1. stannous selenide in F-43m: PET-OMAD-S (machine-learned potential) unit cell volume 293.2 Å³, number of formula units Z 4
2. NaCdInS₃ in Cm: DFT-r2SCAN volume of the unit cell 316.5 Å³, number of formula units Z 2
3. TiVWSi₆ in Fmm2: DFT-r2SCAN unit cell volume 480.0 Å³, number of atoms in the cell 36
4. NiTa₂Ge₂ in C2/m: DFT-PBEsol conventional cell volume 296.5 Å³, number of atoms in the cell 20, volume per atom 14.83 Å³
5. EuAu₂Si₂ in I4/mmm: DFT-r2SCAN volume of the conventional unit cell (Z = 2) 192.2 Å³
6. MoAsBr in R3m: DFT (LDA) volume of the unit cell (hexagonal axes, Z = 3) 173.4 Å³, volume per atom 19.27 Å³
7. NaGe₂N₃ in Cmc2₁: PET-OMat-S (machine-learned potential) unit cell volume 302.0 Å³, number of formula units Z 4
8. In2SeS in P3m1: BEEF-vdW volume of the unit cell 248.4 Å³, number of formula units Z 2, volume per atom 31.05 Å³
9. Ba₂SrLa₄O₉ in R3: MACE-MPA-0 (machine-learned potential) volume of the conventional unit cell (hexagonal axes, Z = 3) 941.3 Å³
10. rubidium magnesium trifluoride in Pm-3m: CHGNet 0.3.0 (machine-learned potential) unit cell volume (Z = 1) 70.83 Å³
11. Rb₂ZrSb₂ in Ibam: DFT-PBEsol unit-cell volume (20 atoms) 844.5 Å³
12. LuPt₄P₂ in P4₂/mnm: SevenNet-l3i5 (machine-learned potential) cell volume V 232.0 Å³, number of formula units Z 2